| Formula | Symmetry | Method | Remark | Result |
|---|---|---|---|---|
| CuAsTe2 | Cc, No. 9 | r²SCAN+rVV10 | - | total spin moment 0.00 μB/formula unit |
| tetragonal Heusler FeRh2Sb | - | revPBE | - | magnetic moment 3.40 μB/formula unit |
| Na2SnSe3 | P2_1/c, No. 14 | r2SCAN | - | magnetic moment 0.00 μB per formula unit |
| Ba7Sb3O2 | I4/mmm | r²SCAN+rVV10 | - | total magnetization per formula unit 0.00 Bohr magnetons |
| Sr2Cu2CoO2Se2 | I4/mmm | LDA+SOC | other calculations of this phase find no net moment | total spin moment 1.85 μB/formula unit |
| Co6PdGe4 | P3m1, No. 156 | PBEsol | another spin order may be lower | magnetic moment per formula unit 3.22 μB |
| WCo5NiAl | P4/mmm, No. 123 | r2SCAN | - | total magnetic moment 0.00 μB per formula unit |
| Pu2BrCl3 | C2/m, No. 12 | r²SCAN+U | - | net magnetic moment 12.0 μB/formula unit |
| ZrP2 | Pnma, No. 62 | r²SCAN+rVV10 | - | net magnetic moment 0.00 μB/formula unit |
| Li2Mo2O7 | P-1, No. 2 | r²SCAN+rVV10 | - | total spin moment 0.00 μB per formula unit |
| BaLaZnRuO6 | P1, No. 1 | r2SCAN | - | net moment 0.00 μB/formula unit |
| NiRh2Ir | P4mm, No. 99 | r2SCAN | - | net moment per formula unit 0.61 μB |
| Rh3Al4 | R-3m, No. 166 | r²SCAN+D4 | - | total magnetic moment 0.00 μB per formula unit |
| Tl2Ba2Si2O7 | R-3m, No. 166 | r2SCAN | - | total magnetization per formula unit 0.00 Bohr magnetons |
| Cd3Pt6CoNi2 | C2/m, No. 12 | PBEsol+SOC | another spin order may be lower | total magnetic moment 3.94 μB per formula unit |
| NaLi2CrF6 | R3 | r²SCAN+U | - | total magnetization per formula unit 3.0 Bohr magnetons |
| ZnFe2O4 | R3m | r2SCAN | - | total magnetic moment per formula unit 5.00 μB |
| NaSrAs | F-43m, No. 216 | r2SCAN | - | total magnetic moment 0.00 μB/formula unit |
| ZrGe | Fm-3m, No. 225 | r2SCAN | - | net moment 0.00 μB/formula unit |
| VTaO4 | F222, No. 22 | r2SCAN | another spin order may be lower | magnetic moment per formula unit 2.00 μB |
| IrCo3CuAl3 | P4mm, No. 99 | PBEsol | another spin order may be lower | total magnetic moment per formula unit 3.53 μB |
| Na3Ag2CoO4 | Pmn2_1, No. 31 | PBE+U | - | total magnetization per formula unit 0.00 Bohr magnetons |
| GdHgSb2 | C222_1, No. 20 | r2SCAN | - | magnetic moment 0.00 μB per formula unit |
| UNi2P2 | I4/mmm, No. 139 | r2SCAN | other calculations of this phase find no net moment | total spin moment 2.49 μB per formula unit |